Calculated properties

Within r2SCAN+D4, cubic lithium iodide is found to have a volume of the conventional unit cell of 214.4 Å³ and a number of formula units Z of 4.